Computed values

| Formula | Symmetry | Case | Functional | Remark | Result | observed |
|---|---|---|---|---|---|---|
| YIn(BO₃)₂ | R3̄ | - | G₀W₀@r2SCAN | - | calculated Eg,dir − Eg (G0W0, no excitonic effects) 0.47 eV | - |
| DyAgSe2 | P212121 | - | r2SCAN | - | electron effective mass mn* (density of states) 1.6 m_0; effective density of states at the conduction band edge at 300 K 5e+19 cm⁻³; energy distance from the lowest conduction band to the next 0.00 eV; mh 0.60 m_0; hole density-of-states effective mass 0.60 m_0; effective density of states at the valence band edge at 300 K 1.2e+19 cm⁻³ | - |
| CsOsC₃O₃Cl₃ | P2₁/c | - | r2SCAN | - | elastic stiffness constant C46 -0.2 GPa | - |
| hexagonal WSi2 | P6222 | Ge substituting for Si, 1 in 18 | r2SCAN | - | unit-cell parameter a 4.592 Å; unit-cell edge length c 6.620 Å; avg. dopant–NN distance (10 neighbors) 2.645 Å; volume change per atom 0.707 % | - |
| cesium silver calcium fluoride Cs₂AgCaF₆ | P4/mmm | - | r2SCAN | - | principal component of the electric field gradient at the cesium site -0.33 ×10²¹ V/m²; Cs-site field-gradient asymmetry parameter 0.00; Cs quadrupolar coupling constant CQ (absolute value) 0.027 MHz; max. NQR freq. (Cs) 0.006 MHz; principal component of the electric field gradient at the silver site 4.51 ×10²¹ V/m²; Ag-site field-gradient asymmetry parameter 0.00 | - |
| Cu4Tl3InTe8 | C2 | - | HSE06 | doubtful: it includes the strain energy of another functional's geometry | ΔE_mix vs. I4̄2d CuInTe₂ and I4̄2d CuTlTe₂ 0.334 meV atom⁻¹ | - |
| As₄S₃ | R3̄m | - | r2SCAN+rVV10 | - | ρ_calc 4.369 g/cm³; mean distance to the closest neighbouring atom 2.517 Å; unit-cell parameter a 3.619 Å; mean first-shell distance at the As site 2.552 Å | As4S3 (dimorphite II, Pnma): density 3.6 g/cm³ |
| intermetallic Fe₃Co₄Sn₂ | P3̄m1 | on the lattice of Fe3Co4Ge2 | r2SCAN | - | magnetic moment 1.50 μB/atom | - |
| Sn₄OF₆ | P2₁2₁2₁ | - | r2SCAN | - | position of the strongest infrared absorption band 344 cm-1; IIR of the strongest band 409 km/mol; sum of infrared (IR) band intensities 4928 km/mol; maximum polar LO phonon wavenumber 625 cm-1 | - |
| scandium manganese germanide ScMnGe | P4/nmm | (001) face, 6.7 Å film | LDA | - | E_vac − EF 3.23 eV | - |
| PtN₂O₂ | R3̄m | +4.5% biaxial strain in the (0001) plane | r2SCAN+D3(BJ) | - | mean atomic volume 14.1 Å3/atom | - |
| barium tin sulfide BaSnS₃ | Pnma | vanadium atom occupying a tin lattice site, in the growth that favours it most | r2SCAN+rVV10 with HSE06 band edges | - | defect formation energy E^f for a mid-gap Fermi level 0.44 eV | - |
| alpha-Al₂O₃ | - | carbon-zirconium pair (C_Al–Zr_Al) | HSE06 | C_Al–Zr_Al(-2) has rearranged away from the named sites; the host may rearrange around C_Al–Zr_Al(-2) | metastable (−/2−) level relative to the valence band maximum 5.37 eV; metastable (−/2−) level's depth below the conduction band minimum 2.74 eV | - |
| Al₃BN₂P₂ | P4̄m2 | - | r2SCAN | - | ΔEf -0.88 eV atom⁻¹ | - |
| intermetallic ScMo₂Al₄ | I4/mmm | (101) face, 4.1 Å film | PBEsol | - | E_vac − EF 4.54 eV | - |
| InTeSe₃ | P2₁/m | - | r2SCAN+rVV10 | - | ΔEf -0.28 eV atom⁻¹ | - |